DFT results

According to DFT (r2SCAN), orthorhombic AgAl2Sr (space group Cmcm, orthorhombic) has a formation energy of -0.3 eV per atom.

According to BEEF-vdW, Ti2Si3C5 (space group I-4m2) has a volume of 12 Å³ per atom.

At the r2SCAN+rVV10 with HSE06 band edges level, a silver-on-cadmium substitution (Ag(Cd)) in hexagonal cadmium(II) telluride (space group P6422, hexagonal) (under the most favorable growth conditions for the defect) shows a formation energy with Fermi level in mid gap of 0.30 eV.

At the r2SCAN+U level, monoclinic AgMo2O13P3 (space group P21/c, monoclinic) shows an energy above hull of 0.0 meV/atom and a density of 3.98 g/cm³.

At the r2SCAN with spin–orbit coupling level, hole carriers in monoclinic La4N2S3 (space group C2/m, monoclinic) shows a Seebeck coefficient at 900 K (doping 1e+18 per cm³) of 769 μV/K, a Seebeck coefficient at 900 K (doping 1e+19 per cm³) of 571 μV/K, a Seebeck coefficient at 900 K (doping 1e+20 per cm³) of 374 μV/K and a Seebeck coefficient at 900 K (doping 1e+21 per cm³) of 186 μV/K.

At the DFT (r2SCAN) level, trigonal cadmium monoxide (space group P3m1, trigonal) shows a hole mass (in the ab plane) of 1.6 m_e and a hole mass (along c) of 4.6 m_e.

At the PET-OMAD-S (machine-learned potential) level, tetragonal CuPt2W (space group P4/mmm, tetragonal) (biaxial ε_∥ = +0.75%, (100) plane) shows a lowest optical phonon at the zone centre (negative if imaginary) of 95.23 cm⁻¹.

According to SevenNet-l3i5+D3(BJ) (machine-learned potential), monoclinic Bi2CsF8Rb (space group C2, monoclinic) has a shear modulus (Hill average) of 11.68 GPa, a Young's modulus (Hill average) of 31.20 GPa, a Poisson's ratio (Hill average) of 0.335, a longitudinal speed of sound in a polycrystal of 2.885 km/s, a transverse speed of sound in a polycrystal of 1.437 km/s and an elastic Debye temperature of 179.0 K.

According to DFT (r2SCAN), La2Au3Zn6 (space group P-62m) has an electrons per atom (filled shells, La 5d) of 2.4, a band centre from the Fermi level (filled shells, La 5d) of -2.59 eV, an electrons per atom (filled shells, La 4f) of 0.2, a band centre from the Fermi level (filled shells, La 4f) of -1.98 eV, an electrons per atom (filled shells, Au 5d) of 9.6 and a band centre from the Fermi level (filled shells, Au 5d) of -5.16 eV.

According to r2SCAN+rVV10, Ag5RhBr12 (space group C2/m) has a mean Bader charge (Ag) of 0.63 e, a mean Bader charge (Rh) of 0.74 e and a mean Bader charge (Br) of -0.32 e.

At the DFT (r2SCAN) level, SrPt6Ga12 (space group R-3m) shows an interband ε2 (3 eV) of 17 and an interband ε2 (5 eV) of 7.9.

According to hybrid DFT (HSE06), MgCdHg2Se4 (space group I-42m) (+1% biaxial strain in the (110) plane) has a calculated smallest direct gap of 1.028 eV, an energy relative to the unstrained cell of 1.320 meV/atom and a mean in-plane stress, positive in tension of 0.788 GPa.